compound	case	functional	WF [eV]
Tm-123 (Cu3TmBa2O7)	(011) face, top layer O, then O and TmCu	r2SCAN	5.51